1. monoclinic Zn₂ZrSn₃O₁₀ (#8): rigid-ion Morse (force field) unit cell volume 419.5 Å³, number of formula units Z 2, volume per atom 13.11 Å³
2. LiSi (I41/a): DFT-r2SCAN unit-cell volume 497.9 Å³, number of atoms in the cell 32
3. monoclinic MgZr₃Ru₄ (#12): DFT-PBEsol unit cell volume 260.9 Å³, number of atoms in the cell 16
4. monoclinic CaCu₂Sn₂ (#12): DFT-PBEsol volume of the unit cell 206.6 Å³, number of formula units Z 2, volume per atom 20.66 Å³
5. Bi6WO12 (R-3): DFT-r2SCAN unit cell volume (hexagonal axes) 884.1 Å³, number of atoms in the cell 57
6. Al2GeSe (I-42d): SevenNet-0 (machine-learned potential) unit cell volume (Z = 4) 380.8 Å³
7. tetragonal VAl₂W₃ (#123): DFT-HSE06 volume of the conventional unit cell (6 atoms) 89.05 Å³
8. tetragonal Tc₆GeSi (#123): DFT-PBEsol unit-cell volume 108.9 Å³, number of formula units Z 1
9. rhombohedral ZrTi₃Mn₄Fe₄ (#160): DFT-r2SCAN volume of the unit cell (hexagonal axes, 36 atoms) 507.2 Å³
10. Pb3As2O8 (C2): DFT-PBEsol unit cell volume (Z = 2) 394.8 Å³, volume per atom 15.19 Å³
11. monoclinic germanium (Ge) (#12): r2SCAN+rVV10 volume of the conventional unit cell (120 atoms) 2748 Å³
12. hexagonal ThAuSi (#187): DFT-r2SCAN unit-cell volume 66.84 Å³, number of atoms in the cell 3
13. rhombohedral Au₂CuIn₄ (#166): PET-OMat-S (machine-learned potential) unit cell volume (hexagonal axes) 480.5 Å³, number of atoms in the cell 21
14. monoclinic W₂NbS₃Se₃ (#8): rVV10 volume of the conventional unit cell 366.3 Å³, number of atoms in the cell 18, volume per atom 20.35 Å³
15. trigonal Ba₈Pt₃As (#164): DFT-r2SCAN cell volume V 577.4 Å³, number of atoms in the cell 12
16. tetragonal Ag₂GaAlS₄ (#82): DFT-PBE cell volume 349.8 Å³, number of formula units Z 2